- N in P63/mmc, at 1.5 GPa: HSE06+D3 minimum optical phonon frequency ω_min at the Γ point (imaginary modes negative) -55.43 cm⁻¹
- C₄H₁₂Br₄FeP in F-43m, -1% equibiaxial strain in (001): rVV10 (remark: without LO-TO splitting) maximum zone-center phonon frequency (no LO-TO splitting) 3048 cm⁻¹
- AuCoLa₂ in Amm2: DFT-r2SCAN electric field gradient V_zz at Co 7.23 ×10²¹ V/m², η_Q(Co) 0.65, Co quadrupolar coupling constant C_Q (absolute value) 73.4 MHz, highest NQR transition frequency for Co 15.0 MHz
- Ru₅La₂Si₄ in Fmmm: DFT-r2SCAN second-order elastic constant C11 309 GPa, second-order elastic constant C12 73.6 GPa, second-order elastic constant C13 108 GPa, second-order elastic constant C22 223 GPa, second-order elastic constant C23 122 GPa, second-order elastic constant C33 299 GPa
- rutile (TiO₂), Zn-for-Ti substitution (Zn_{Ti}), optimal growth conditions for forming the defect: r²SCAN with HSE06 band edges energy of formation for net charge +1 with the electron chemical potential at the VBM 3.18 eV, energy of formation for net charge -2 with the electron chemical potential at the VBM 4.33 eV
- NpBr₃F in Ima2: r²SCAN+rVV10 modulus of the Np atomic spin moment with SO coupling 2.34 μ_B, spin contribution to the total magnetic moment with SOC 2.88 μB per formula unit
- GaMnGe in P4/nmm, -0.8% uniaxial strain parallel to [100]: MACE-MPA-0 (machine-learned potential) minimum optical phonon frequency ω_min at the Γ point (imaginary modes negative) 95.85 cm⁻¹
- NiBi₂O₄ in P4/ncc: DFT-HSE06 theoretical energy band gap 2.2 eV
- AgPdLa₂Sb₄ in P-4m2: r²SCAN+rVV10 mean net atomic charge of La from Bader analysis 1.51 e, mean net atomic charge of Pd from Bader analysis -0.56 e, mean net atomic charge of Ag from Bader analysis -0.20 e, mean net atomic charge of Sb from Bader analysis -0.56 e
- Y2ScTe4 in C2/m: DFT-r2SCAN density 5.51 g/cm^3, energy above the lowest-energy combination of other phases 18 meV per atom, cohesive energy of the solid 4.64 eV/atom, total density of states (TDOS) at E_F 0.36 per eV per atom
- Al₂BiLaO₆ in Imm2, evaluated at temperature T = 300 K: DFT-r2SCAN size of cubic forces relative to harmonic forces in per cent for classical thermal motion 13, 100 × τ_4ph⁻¹/τ_total⁻¹ for heat-carrying modes 11, percentage contribution of tunneling to thermal conductivity 15
- MgSe₂O₅ in Pbcn: DFT-r2SCAN dω/dP of the highest-frequency phonon 2.9 cm-1/GPa, γ_i of the highest-frequency mode 0.20, min. Grüneisen γ (modes ≥ 50 cm-1) -0.8, bulk modulus of elasticity 63 GPa
- Y₂Te₅O₁₃ in P-1: r²SCAN+rVV10 mean on-site interatomic force constant (IFC) for Y 220 N/m, mean on-site interatomic force constant (IFC) for Te 448 N/m, mean on-site interatomic force constant (IFC) for O 205 N/m
- Sr3(BO3)P in P63/mmc, P on B's site: r²SCAN with HSE06 band edges (remark: further charges may be stable) zero-phonon energy for electron capture at a centre of charge +1 2.65 eV, lattice relaxation energy for electron capture by the +1 charge state 0.46 eV, mean phonon energy ħω for electron capture at q = +1 72 meV, peak emission energy E_em for electron capture at charge +1 (if radiative) 2.19 eV, photoluminescence linewidth at 300 K for recombination of a conduction-band electron with the defect in charge state +1 0.46 eV
- FePb₂O₂BrCl in Cm: r²SCAN+U+rVV10 conduction-band mass along the layers 0.35 m_e, density-of-states mass of conduction electrons 0.73 m_e, effective density of states in the conduction band at 300 K 1.6e+19 per cm³, spacing of the two lowest conduction bands in the spin channel of the CBM 0.58 eV, hole eff. mass 20 m_e, in-plane hole effective mass m*_h,∥ 13 m_e
- Ca2Pd6B in Fm-3m: DFT-r2SCAN density 8.46 g/cm^3, energy above the lowest-energy combination of other phases -86 meV per atom, cohesive energy of the solid 4.58 eV/atom, total density of states (TDOS) at E_F 0.21 per eV per atom
- Al₃Co₂La₃ in C2/m, (001)-oriented surface, top layer a half layer of Al, then La: DFT-r2SCAN outward shift δz of outer Al atoms with respect to mid-slab -0.10 angstrom
- Al₂Pt₃Y in P6₃/mmc: DFT-r2SCAN G 72 GPa, elastic modulus (E) 186 GPa
- La₄O₃N₂ in C2/m: DFT-HSE06 theoretical lowest direct bandgap 2.73 eV, theoretical band gap including spin-orbit coupling 2.60 eV
- Al₃Cu₂NiHfSc₂ in Amm2: PET-OMat-S (machine-learned potential) (remark: without LO-TO splitting) maximum zone-center phonon frequency (no LO-TO splitting) 310 cm⁻¹
- RbLi2RuCl8 in P-1: r²SCAN+rVV10 E_above_hull 88 meV per atom, cohesive energy of the solid 3.18 eV/atom, density 2.63 g/cm^3
- K6Be8O11 in P-1: DFT-r2SCAN E_above_hull 1 meV per atom, cohesive energy of the solid 5.09 eV/atom, density 2.55 g/cm^3
- Zn₃MgS₄ in P-43m, mobile holes (h⁺): r²SCAN + spin-orbit coupling thermopower S with 1e+18 carriers/cm³ at 600 K 710 μV/K, thermopower S with 1e+19 carriers/cm³ at 600 K 512 μV/K, thermopower S with 1e+20 carriers/cm³ at 600 K 317 μV/K, thermopower S with 1e+21 carriers/cm³ at 600 K 140 μV/K
- Bi2Si3O9 in P63/m, O vacancy, site 6h at 0.06 0.81 0.25: r²SCAN with HSE06 band edges (remark: further charges may be stable) photoluminescence linewidth at 300 K for recombination of a conduction-band electron with the defect in charge state +2 0.75 eV
- Hg₃Bi₂S₂Cl₈ in C2/m: BLYP formation energy per atom -0.7 eV/atom
- Er₃DyNa₄Se₈ in R-3m: DFT-HSE06 (remark: 4f levels left out) theoretical energy band gap 2.6 eV
- RuNb₃ in Cmcm, +3% equibiaxial strain in (001): DFT-r2SCAN mean density of states in a window of roughly ±0.2 eV centred on E_F 0.582 states/eV per atom, strain energy 25.53 meV per atom, mean biaxial stress (tension positive) 7.987 GPa
- Fm-3m NaBr (100)/Fm-3m LaP (100) interface: r²SCAN+rVV10 with HSE06 band edges band offset VBM(film) − VBM(substrate) -3.26 eV, band offset CBM(film) − CBM(substrate) 2.00 eV
- C₁₇H₁₃BrN₄O₂ in P-1: r²SCAN+rVV10 E_above_hull 242 meV per atom, cohesive energy of the solid 5.19 eV/atom, density 1.77 g/cm^3
- α-Mg₂SiO₄: DFT-r2SCAN net magnetization 0.0 μB per atom
- Al₃Zn₂La₃ in Cmcm: DFT-r2SCAN hyperbolic spectral bandwidth Δ(ħω) 0.00 eV, interband ε_2 averaged over 800–2500 nm 41
- Hf₇C₃ in R-3m, neutral vacancy on the Hf sublattice (V_{Hf}) (site 1 of 4), 30-atom simulation cell: optB88-vdW mean density of states in a window of roughly ±0.4 eV centred on E_F 0.682 states/eV per atom